Within r²SCAN+rVV10, monoclinic MoSeCl3 in C2/c is found to have a total magnetic moment of 0.00 μB per formula unit.
Within r²SCAN+rVV10, tetragonal Tl2Ag3InTe4 in P4_2/mcm is found to have a total spin moment per formula unit of 0.00 μB.